TlIn2 in No. 191 | vdW-DF-cx | unit cell volume 82.96 Å³ | number of atoms in the cell 3
Hf2TiSe6 in No. 148 | rVV10 | unit cell volume (hexagonal axes, 27 atoms) 667.1 Å³
SnSi2 in No. 74 | PBE | unit cell volume 297.5 Å³ | number of atoms in the cell 12 | volume per atom 24.79 Å³
FeNi2Cu in No. 160 | EAM (force field) | cell volume (hexagonal axes, 12 atoms) 136.0 Å³
BaAg2SiSe4 in No. 121 | MS-B86bl | conventional cell volume 430.7 Å³ | number of atoms in the cell 16
LaVMn2 in P-3m1 | r2SCAN | volume of the conventional unit cell 428.0 Å³ | number of formula units Z 5
Gd2Ge2O7 in Fd-3m | r2SCAN | volume of the conventional unit cell 1001 Å³ | number of formula units Z 8 | volume per atom 11.38 Å³
LaCuAs2 in P4/nmm | PBEsol | unit cell volume (Z = 2) 160.9 Å³ | volume per atom 20.11 Å³
Al2Te4Se in No. 87 | r2SCAN | volume of the conventional unit cell 442.4 Å³ | number of atoms in the cell 14
CaSiN2 (calcium silicon nitride) in No. 122 | r2SCAN | cell volume V (16 atoms) 191.7 Å³
MgCuF4 in Cmmm | PBE | cell volume 138.8 Å³ | number of formula units Z 2 | volume per atom 11.57 Å³
Ca2LaPt2PdGa3 in Amm2 | HSE06 | unit cell volume (18 atoms) 372.0 Å³ | volume per atom 20.66 Å³
CuAl3O6 in No. 146 | r2SCAN | volume of the unit cell (hexagonal axes) 523.8 Å³ | number of formula units Z 6
3R-zirconium dichloride | revPBE (remark: it relaxed far from the starting structure) | unit cell volume (hexagonal axes, 9 atoms) 269.8 Å³ | volume per atom 29.98 Å³
Ag2CdS2 in P21/c | SOGGA | cell volume 191.5 Å³ | number of formula units Z 2 | volume per atom 19.15 Å³
Cu3AsSe4 in P-43m | r2SCAN | unit cell volume (8 atoms) 171.6 Å³
GaInS3 in R-3 | revPBE+D3(BJ) | cell volume (hexagonal axes, Z = 6) 594.4 Å³
Sr2IrZn in No. 11 | r2SCAN | volume of the unit cell 222.5 Å³ | number of formula units Z 2
LaCu2Sn2 in No. 129 | PBE | conventional cell volume (Z = 2) 219.3 Å³
rock-salt zirconium mononitride in No. 225 | HSEsol | unit-cell volume 93.32 Å³ | number of atoms in the cell 8
Ir4Se3Br6 in No. 1 | r2SCAN+D4 | conventional cell volume 303.9 Å³ | number of formula units Z 1 | volume per atom 23.38 Å³
Ba2HfMnO6 in No. 123 | PBE (remark: not the ground state) | cell volume V (10 atoms) 136.8 Å³ | volume per atom 13.68 Å³
C8H10O4 in No. 4 | HSE06+D3 | unit-cell volume 371.5 Å³ | number of formula units Z 2
Li2TlI2Cl in I-42m | MACE-MPA-0 (machine-learned potential) | cell volume 772.8 Å³ | number of formula units Z 4 | volume per atom 32.20 Å³